Simulation summary

gallium(II) sulfide, atomically thin sheet, bilayer, parallel stacking, S over Ga by r²SCAN+D3(BJ) -> interlayer binding energy of the bilayer 0.261 J/m2
WMoC (I4̄m2) by PBEsol -> calculated density 13.32 g/cc, mean NN distance 2.068 angstrom, unit cell dimension a 4.270 angstrom, unit-cell parameter c 7.984 angstrom, average distance from the W site to its 3 nearest neighbors 2.108 angstrom
NbTi₃N₄ (Cmmm) by r2SCAN -> wavenumber of the lowest-lying optical phonon at the Brillouin zone centre (negative if imaginary) 146.5 1/cm
K₂HgO₂ (I4/mmm) by PBEsol -> G_VRH 15.75 GPa, Young's modulus (Voigt–Reuss–Hill average) 40.63 GPa, c11 43.83 GPa, c12 17.98 GPa, c13 21.41 GPa
ScPt2In (Fm-3m) by PBE -> V/N 18.0 Å³/atom
Ca5Ir3O12 (P-62m) by PBE -> net magnetic moment μ 0.00 μB per atom
Ca₂GaSeBr₅ (P3m1) by DD-RSH-CAM with spin-orbit coupling -> calculated minimum direct energy gap less the fundamental gap with the dielectric-dependent range-separated hybrid DD-RSH-CAM 0.00 eV
Tl2NiMnO6 (R3) by r²SCAN+U -> maximum magnetic moment on an individual atom 2.77 Bohr magnetons, volume magnetization μ0M 0.52 T, lowest energy among non-FM spin configurations, referenced to FM 16 meV per magnetic atom
KNiSnO₄ (P2) by r2SCAN -> calculated VBM–CBM gap 0.61 eV
SnSi₄C₅ (Imm2), biaxially strained by -4.5% in the (001) plane, cell otherwise fixed by PBE -> mean NN distance 1.859 angstrom, shortest Sn–X distance (X in the first shell) 2.073 angstrom, largest Sn–ligand distance in the first coordination shell 2.102 angstrom
Zn₃ScGaO₆ (R3m) by r2SCAN -> formation energy -2.24 eV/atom
KHg₂, (110) surface slab, thickness ~11 Å, In replacing the outermost Hg atoms by vdW-DF-cx -> calculated VBM–CBM gap 0.00 eV
LiCuZnSi (F4̄3m) by PBE -> calculated density 5.19 g/cc, ΔE vs. competing phases 87 meV/atom, cohesive energy of the solid 2.81 eV/atom, DOS(EF) 0.16 per eV per atom
KBiS2 (R-3m) by PBE (remark: doubtful) -> directionally averaged hole effective mass (harmonic mean) 1.685 mₑ
RbAu₃ (P6̄2m) by r²SCAN, from the optical spectrum -> conduction-electron plasma energy 6.39 eV
α-hafnium, +1.5% shear deformation between [0001] and [112̄0] by PBEsol (remark: doubtful) -> average vF 3.544 10⁵ m/s